First-principles data

Ba5Rh2 [C2/c, no. 15] by r2SCAN meta-GGA → single-crystal elastic constant C11 25.6 GPa, single-crystal elastic constant C12 12.3 GPa, single-crystal elastic constant C13 13.4 GPa, single-crystal elastic constant C22 32.5 GPa, single-crystal elastic constant C23 11.9 GPa, single-crystal elastic constant C33 32.4 GPa
AsCdIn3Te4 [P1, no. 1] by Boltzmann equation in r2SCAN → relative coherence contribution to the lattice thermal conductivity at 300 K (BTE, r2SCAN) 1.63 %, κL anisotropy (max/min) at 300 K from the r²SCAN phonon BTE 1.15, minimum over directions of the lattice thermal conductivity κl at 300 K from r2SCAN Boltzmann transport 2.92 W/m·K, average phonon linewidth-to-frequency ratio at 300 K from the Boltzmann transport equation with r2SCAN 1.34 %, Tr(κL)/3 (r2SCAN, T = 300 K) 3.1 W/m·K
Au3BaGe [P4/nmm, no. 129] by r2SCAN meta-GGA → maximum ρλ over the transport axes 21.5 ×10⁻¹⁶ Ω m²
ordered Hf0.25Zr0.75O2 [P1, no. 1], F at the O position, Wyckoff position 1a at (0.34, 0.36, 0.4), chemical potentials most favourable to the defect by r2SCAN with HSE06 band edges → ΔHf (EF = E_VBM + Eg/2) -1.52 eV